Calculated properties

rVV10 run on C3FN (P21/m) finished: volume of the conventional unit cell (Z = 2) = 146.4 Å³, volume per atom = 14.64 Å³
r2SCAN run on Pd17La2Sr5 (P3m1, #156) finished: volume of the conventional unit cell (24 atoms) = 472.8 Å³, volume per atom = 19.70 Å³
SevenNet-0 (machine-learned potential) run on TiZr2NbN2 (Amm2, #38) finished: volume of the conventional unit cell (12 atoms) = 177.0 Å³
LDA run on CdMgCs2As2 (P-4m2, #115) finished: volume of the conventional unit cell = 173.3 Å³, number of atoms in the cell = 6, volume per atom = 28.89 Å³
r2SCAN run on RbAuBr2 (I4/mcm) finished: volume of the conventional unit cell = 562.6 Å³, number of formula units Z = 4, volume per atom = 35.16 Å³
PET-MAD-S 1.6+D3(BJ) (machine-learned potential) run on InS (P-6m2, #187) finished: volume of the conventional unit cell (Z = 4) = 209.6 Å³
r2SCAN run on Al5NiTb3 (P-62m, #189) finished: volume of the conventional unit cell = 180.8 Å³, number of atoms in the cell = 9
LDA run on WSbCl (P-6m2, #187) finished: volume of the conventional unit cell (6 atoms) = 119.3 Å³
r2SCAN run on BaSrHgGe (F-43m) finished: volume of the conventional unit cell = 513.2 Å³, number of atoms in the cell = 16, volume per atom = 32.07 Å³
LDA run on TaSnS3Se (P3m1) finished: volume of the conventional unit cell (Z = 1) = 121.3 Å³, volume per atom = 20.21 Å³
PBEsol run on GaScN2O8 (P-4, #81) finished: volume of the conventional unit cell = 144.0 Å³, number of atoms in the cell = 12
PBEsol run on RhTa3Zr5 (Imm2, #44) finished: volume of the conventional unit cell (Z = 2) = 346.5 Å³